DFT results

With r²SCAN+U+rVV10 shifted to the HSE06 gap, we obtain for monoclinic PbVBr₄ in C2/m a long-wavelength index of refraction of 2.11, an electronic part of the relative permittivity (ε_el) of 4.44, a refractive index at 589 nm of 2.19, an optical birefringence (λ → ∞) of 0.147, a birefringence at 589 nm of 0.169 and an Abbe no. of 19.
Calculations on orthorhombic RbBa₂RuO₅ in Immm with r²SCAN shifted to the HSE06 gap yield a long-wavelength index of refraction of 2.21, an electronic part of the relative permittivity (ε_el) of 4.89, a refractive index at 589 nm of 2.38, an optical birefringence (λ → ∞) of 0.174, a birefringence at 589 nm of 0.329 and an absorption threshold for vertical transitions at α = 1 μm⁻¹ of 2.74 eV.
Calculations on KUSe3S in P21/m with r²SCAN+rVV10 shifted to the HSE06 gap yield a long-wavelength index of refraction of 2.82, an electronic part of the relative permittivity (ε_el) of 7.96, a refractive index at 589 nm of 3.63, an optical birefringence (λ → ∞) of 0.602, a birefringence at 589 nm of 1.459 and an absorption threshold for vertical transitions at α = 1 μm⁻¹ of 1.67 eV.
With r²SCAN shifted to the HSE06 gap, we obtain for triclinic Hf₂ON₂ in P1 a long-wavelength index of refraction of 2.47, an electronic part of the relative permittivity (ε_el) of 6.12, a refractive index at 589 nm of 2.57, an optical birefringence (λ → ∞) of 0.027, a birefringence at 589 nm of 0.030 and an Abbe no. of 21.
Calculations on KRuO4 in I41/a with r²SCAN shifted to the HSE06 gap yield a long-wavelength index of refraction of 2.06, an electronic part of the relative permittivity (ε_el) of 4.22, a refractive index at 589 nm of 2.12, an optical birefringence (λ → ∞) of 0.058, a birefringence at 589 nm of 0.301 and an absorption threshold for vertical transitions at α = 1 μm⁻¹ of 1.77 eV.
With r²SCAN shifted to the HSE06 gap, we obtain for tetragonal Al₂CS in I4̄2d a long-wavelength index of refraction of 2.42, an electronic part of the relative permittivity (ε_el) of 5.85, a refractive index at 589 nm of 2.52, an optical birefringence (λ → ∞) of 0.057, a birefringence at 589 nm of 0.066 and an absorption threshold for vertical transitions at α = 1 μm⁻¹ of 3.70 eV.
Calculations on orthorhombic CaYCuS₃ in Pnma with r²SCAN shifted to the HSE06 gap yield a long-wavelength index of refraction of 2.46, an electronic part of the relative permittivity (ε_el) of 6.05, a refractive index at 589 nm of 2.62, an optical birefringence (λ → ∞) of 0.056, a birefringence at 589 nm of 0.050 and an absorption threshold for vertical transitions at α = 1 μm⁻¹ of 2.82 eV.
Calculations on monoclinic Y₂Se₃ in P2₁/m with r²SCAN+rVV10 shifted to the HSE06 gap yield a long-wavelength index of refraction of 2.49, an electronic part of the relative permittivity (ε_el) of 6.19, a refractive index at 589 nm of 2.70, an optical birefringence (λ → ∞) of 0.116, a birefringence at 589 nm of 0.160 and an absorption threshold for vertical transitions at α = 1 μm⁻¹ of 2.75 eV.